When CrAlS$_{3}$ [Cmc2$_{1}$, #36] is calculated with DD-r2SCANH, the magnetic moment is 3.0 μB per formula unit.